Computed values

Calculations on Cu4Au3Zn2 (P-1) with r2SCAN yield a DOS at EF of 0.27 per eV per atom. Calculations on ordered MgIn0.5Ga0.5 (Fm-3m) with r2SCAN yield a DOS at EF of 0.28 per eV per atom. Calculations on Sr2IrN (I-42d) with r2SCAN+rVV10 yield a DOS at EF of 0.51 per eV per atom. With r2SCAN, we obtain for MgRuAs (P-62m) a DOS at EF of 0.31 per eV per atom. With r2SCAN, we obtain for Gd2CoAl4Ge2 (I4/mmm) a DOS at EF of 0.22 per eV per atom. With r2SCAN, we obtain for MoPt6Zn (P4/mmm) a DOS at EF of 0.51 per eV per atom. Calculations on PdAu6Zn2 (C2/m) with r2SCAN yield a DOS at EF of 0.30 per eV per atom. Calculations on Ba2PtAu (Amm2) with r2SCAN yield a DOS at EF of 0.54 per eV per atom. With r2SCAN, we obtain for FeCoPdPt (I-4m2) a DOS at EF of 0.44 per eV per atom. Calculations on CuAgAu2 (Pmm2) with r2SCAN yield a DOS at EF of 0.26 per eV per atom. With r2SCAN, we obtain for TiCoRhAl (F-43m) a DOS at EF of 0.32 per eV per atom. With r2SCAN, we obtain for La2PdIn (P4/mmm) a DOS at EF of 0.76 per eV per atom. With r2SCAN, we obtain for Ca2Rh3As4 (Fmmm) a DOS at EF of 0.50 per eV per atom. Calculations on La8Ir5Pd (I-4) with r2SCAN yield a DOS at EF of 0.52 per eV per atom. Calculations on Ti5NbSn2 (P-4m2) with r2SCAN yield a DOS at EF of 0.92 per eV per atom. With r2SCAN, we obtain for Cu2Au2Ga (C2/c) a DOS at EF of 0.26 per eV per atom. Calculations on Hf2Te3 (P21/m) with r2SCAN+rVV10 yield a DOS at EF of 0.20 per eV per atom. Calculations on Fe2NiCu (Pmmm) with r2SCAN yield a DOS at EF of 0.48 per eV per atom. With r2SCAN, we obtain for CePd2Sn3 (Pbcm) a DOS at EF of 0.41 per eV per atom. With r2SCAN, we obtain for La2Ir3Ge (R-3m) a DOS at EF of 0.58 per eV per atom. Calculations on PdZnInGa (Cm) with r2SCAN yield a DOS at EF of 0.25 per eV per atom. Calculations on Pd3Ag2Zn (Cmmm) with r2SCAN yield a DOS at EF of 0.21 per eV per atom. Calculations on Cu3Mn4O12 (Immm) with r2SCAN+U yield a DOS at EF of 0.087 per eV per atom. Calculations on La2Ni3 (Cmce) with r2SCAN yield a DOS at EF of 0.84 per eV per atom. Calculations on TaNbZn (Cmme) with r2SCAN yield a DOS at EF of 0.77 per eV per atom. Calculations on Y2Ni7 (R-3m) with r2SCAN yield a DOS at EF of 0.76 per eV per atom. Calculations on MnTeSe4 (C2/m) with r2SCAN+rVV10 yield a DOS at EF of 0.23 per eV per atom. With r2SCAN, we obtain for HfNi5B2 (Immm) a DOS at EF of 0.39 per eV per atom. With r2SCAN, we obtain for Co4Ni (I4/m) a DOS at EF of 0.90 per eV per atom. With r2SCAN, we obtain for Sr2Pt3AuSi4 (P-4m2) a DOS at EF of 0.38 per eV per atom. With r2SCAN+rVV10, we obtain for CaLa4Sb5 (Immm) a DOS at EF of 0.49 per eV per atom. Calculations on Pd6CuSb (C2/m) with r2SCAN yield a DOS at EF of 0.41 per eV per atom.